{"compound": "Sn2NiLa", "space_group": "#63", "method": "r2SCAN", "mean linear thermal expansion (1000 K) [ppm/K]": 12.6}
{"compound": "IrFe15", "space_group": "#221", "method": "r2SCAN", "mean linear thermal expansion (100 K) [ppm/K]": 5.9, "mean linear thermal expansion (200 K) [ppm/K]": 9.8, "mean linear thermal expansion (300 K) [ppm/K]": 11.0, "mean linear thermal expansion (400 K) [ppm/K]": 11.5, "mean linear thermal expansion (500 K) [ppm/K]": 11.8, "mean linear thermal expansion (700 K) [ppm/K]": 12.2}
{"compound": "CuAs2O4", "space_group": "#135", "method": "r2SCAN", "mean linear thermal expansion (100 K) [ppm/K]": 14.7, "mean linear thermal expansion (200 K) [ppm/K]": 17.4, "mean linear thermal expansion (300 K) [ppm/K]": 18.6, "mean linear thermal expansion (400 K) [ppm/K]": 19.2, "mean linear thermal expansion (500 K) [ppm/K]": 19.5}
{"compound": "AgCd2InS4", "space_group": "I-42m", "method": "r2SCAN+rVV10", "mean linear thermal expansion (1300 K) [ppm/K]": 4.0}
{"compound": "corundum-type In2O3", "method": "r2SCAN", "mean linear thermal expansion (100 K) [ppm/K]": 2.0, "mean linear thermal expansion (200 K) [ppm/K]": 4.7, "mean linear thermal expansion (300 K) [ppm/K]": 6.2, "mean linear thermal expansion (400 K) [ppm/K]": 7.0, "mean linear thermal expansion (500 K) [ppm/K]": 7.4, "mean linear thermal expansion (700 K) [ppm/K]": 7.8, "measured": "In2O3 (Ia-3): linear thermal expansion coefficient = 7.2 10⁻⁶/K (300 to 1273 K)"}
{"compound": "Al2Ru3La5", "space_group": "#199", "method": "r2SCAN", "mean linear thermal expansion (1000 K) [ppm/K]": 12.4, "mean linear thermal expansion (1300 K) [ppm/K]": 12.4}
{"compound": "beta-Lu2Si2O7", "method": "r2SCAN", "mean linear thermal expansion (1300 K) [ppm/K]": 3.8}
{"compound": "HP-clinoenstatite MgSiO3", "method": "r2SCAN", "mean linear thermal expansion (1000 K) [ppm/K]": 12.2, "mean linear thermal expansion (1300 K) [ppm/K]": 12.4}
{"compound": "NaCl-type MnN", "method": "r2SCAN", "mean linear thermal expansion (100 K) [ppm/K]": 3.1, "mean linear thermal expansion (200 K) [ppm/K]": 7.6, "mean linear thermal expansion (300 K) [ppm/K]": 9.7, "mean linear thermal expansion (400 K) [ppm/K]": 10.7, "mean linear thermal expansion (500 K) [ppm/K]": 11.2, "mean linear thermal expansion (700 K) [ppm/K]": 11.7}